Computed values

| compound | symmetry | theory | result |
|---|---|---|---|
| TiZr3Co4 | Pmmm | vdW-DF3-opt2 | conventional cell volume (8 atoms) 118.9 Å³ |
| NbVN | P4/nmm | DFT (r2SCAN) | cell volume V (6 atoms) 69.84 Å³; volume per atom 11.64 Å³ |
| cubic lanthanum cobalt oxide | Pm-3m | PET-OMat-S (machine-learned potential) | conventional cell volume 56.60 Å³; number of atoms in the cell 5 |
| Ni6In2SnSb | P-6m2 | DFT (PBEsol) | unit cell volume 152.0 Å³; number of formula units Z 1 |
| MgZnTe2 | P3m1 | DFT (PBEsol) | volume of the unit cell 122.2 Å³; number of atoms in the cell 4 |
| V6Ge2P | P-62m | DFT (r2SCAN) | volume of the unit cell (Z = 1) 120.2 Å³; volume per atom 13.35 Å³ |
| La2TbAu2As4 | C2/m | DFT-LDA | cell volume 422.3 Å³; number of formula units Z 2 |
| Cu2AlBO4 | I-4 | DFT (r2SCAN) | unit cell volume (16 atoms) 150.6 Å³ |
| YNbV5Sn6 | Cmm2 | DFT (PBE) | unit cell volume (26 atoms) 499.7 Å³; volume per atom 19.22 Å³ |
| Ta4Mn | I4/m | HISS | cell volume V (10 atoms) 167.0 Å³ |
| germanium(II) oxide | Fm-3m | OFR2 | volume of the unit cell (8 atoms) 104.0 Å³ |
| LiCu3Mn5O12 | P2/m | r2SCAN+U | unit cell volume (Z = 1) 224.5 Å³ |
| WTiC | Pna21 | DFT (r2SCAN) | volume of the unit cell (Z = 4) 150.3 Å³ |
| LiBaFeSe3 | C2/m | r2SCAN+rVV10 | volume of the conventional unit cell (24 atoms) 602.2 Å³ |
| Rb2Fe3O4 | C2/c | PBE+U | unit-cell volume (36 atoms) 594.7 Å³ |
| LiCaPaS4 | Imma | r2SCAN+rVV10 | cell volume (Z = 4) 705.6 Å³; volume per atom 25.20 Å³ |